Simulation summary

Formula & Space group & Case & Theory & Remark & Result \\
\hline
Ba$_{2}$Cu$_{2}$P$_{2}$Te$_{2}$O$_{13}$ & C2/c, #15 & - & r2SCAN & - & magnetic moment 0.00 μB per atom \\
alpha-carbon monoxide & - & at 1.5 GPa & HSE06+D3 & - & lowest optical phonon at the zone centre (negative if imaginary) 52.95 cm⁻¹ \\
Mn$_{4}$SiC$_{2}$As & P$\bar{6}$m2, #187 & - & HSE06 & not the ground state & magnetic moment 1.68 μB per atom \\
Ru(Se2O5)(SeO4) & Cc & - & r2SCAN & - & electron density of states mass 8.8 m_e; effective density of conduction states at 300 K 6.6e+20 per cm³; distance to the next conduction band of its spin 0.32 eV; hole mass 4.5 m_e; hole density of states mass 3.9 m_e; effective density of valence states at 300 K 1.9e+20 per cm³ \\
CsNaV$_{2}$Si$_{4}$O$_{12}$ & C2/m, #12 & - & r²SCAN+U & - & bulk modulus 71 GPa \\
K$_{2}$VO(P$_{2}$O$_{7}$) & P4bm, #100 & - & r²SCAN+U & has imaginary modes & most imaginary phonon frequency -52 cm-1; highest phonon frequency 1270 cm-1; highest longitudinal phonon frequency at gamma 1267 cm-1 \\
Zr2TiAu & P4/mmm & - & EAM (force field) & - & elastic constant C44 45.10 GPa; Poisson's ratio (Hill average) 0.392; longitudinal speed of sound in a polycrystal 4.244 km/s; transverse speed of sound in a polycrystal 1.789 km/s; elastic Debye temperature 218.6 K \\
TaTe$_{4}$ (tantalum tetratelluride) & P4/ncc, #130 & - & r²SCAN+rVV10 & - & mean phonon frequency (Ta) 133 cm-1; mean phonon frequency (Te) 111 cm-1 \\
Pd13S3 & Fd-3m & - & r2SCAN & - & interband ε2 (3 eV) 14; interband ε2 (5 eV) 5.7 \\
Zn$_{2}$GeS$_{4}$ & I$\bar{4}$2m, #121 & - & PBEsol & - & lowest optical phonon at the zone centre (negative if imaginary) 100.5 cm⁻¹ \\
Ni2Pt3Zn & P4/mmm & - & r2SCAN & - & states at Fermi level with spin-orbit coupling 0.79 per eV per atom; cohesive energy with spin-orbit coupling 4.60 eV/atom \\
PrTa$_{3}$O$_{9}$ & P2$_{1}$/m, #11 & - & HSE06 & 4f levels left out & calculated least direct gap 4.92 eV; calculated band gap with spin-orbit coupling 4.70 eV; calculated least direct gap with spin-orbit coupling 4.85 eV \\
La$_{6}$SnP$_{4}$(001) slab & Cmcm, #63 & terminated by La over P and, on the other side, terminated by LaSn over La & r²SCAN+rVV10 & - & mean surface energy 1.00 J/m²; mean tensile surface stress averaged over directions 0.5 N/m \\
Ta$_{2}$Fe$_{3}$Ru & P6$_{3}$/mmc, #194 & - & r²SCAN + spin-orbit coupling & - & orbital moments (spins along c, Fe) 0.056 μB; orbital moments (spins along a, Fe) 0.085 μB \\
CrB-type strontium monogermanide & - & - & r2SCAN & - & phonon energy below which half of the resistivity at 77 K lies 14 meV \\
wurtzite zinc sulfide & P6$_{3}$mc, #186 & Zn interstitial & r²SCAN with HSE06 band edges & further charges may be stable & zero phonon line (hole capture at charge +1) 1.89 eV; relaxation energy (hole capture at charge +1) 0.53 eV; mean phonon energy (hole capture at charge +1) 33 meV; lower bound on the Huang Rhys factor (hole capture at charge +1) 16.1; classical barrier to nonradiative capture (hole capture at charge +1) 0.87 eV; emission peak if radiative (hole capture at charge +1) 1.36 eV \\
Ga$_{3}$P$_{2}$As & I$\bar{4}$m2, #119 & - & DD-r²SCANH & - & calculated band gap 2.16 eV \\
TaPtGa & P6$_{3}$/mmc, #194 & - & r2SCAN & - & wavelength (dip in reflectance) 480 nm; reflectance (dip in reflectance) 48 % \\
MnAlSn & Pnma, #62 & - & PET-OMat-S (machine-learned potential) & - & shear modulus (Hill average) 54.80 GPa; Young's modulus (Hill average) 142.3 GPa; Poisson's ratio (Hill average) 0.299; longitudinal speed of sound in a polycrystal 5.213 km/s; transverse speed of sound in a polycrystal 2.792 km/s; elastic Debye temperature 370.0 K \\
DyCu(TeO3)2Cl & P21/c & - & r²SCAN shifted to the HSE06 gap & 4f levels left out & onset of direct absorption at 1 per μm 3.89 eV; calculated onset above band gap 0.04 eV; onset of direct absorption at 10 per μm 3.94 eV; direct absorption at 589 nm 0.00 per μm; efficiency of an ideal solar cell 0.5 μm thick by direct absorption 0.1 % \\
K$_{2}$SO$_{4}$ (potassium sulfate) & Pnma, #62 & - & r2SCAN & - & electron Frohlich coupling 4.02; electron polaron binding 161 meV; electron polaron mass 1.3 m_e; mean longitudinal polar phonon 38 meV \\
Sc$_{2}$CSb & R$\bar{3}$m, #166 & - & r2SCAN & - & states at the Fermi level 0.27 per eV per atom \\
Pd$_{8}$Ge$_{2}$P & C2/m, #12 & - & r2SCAN & - & states at the Fermi level 0.31 per eV per atom \\
Hf$_{2}$VSe$_{6}$ & R$\bar{3}$, #148 & - & LDA & - & magnetic moment 0.13 μB per atom \\